Computed values

Compound  Space group  Theory  Density of states at the Fermi level [per eV per atom]
VNi5Zn2  I4/mmm  r2SCAN meta-GGA  0.49
Hf5Ge3  P63/mcm  r2SCAN meta-GGA  0.37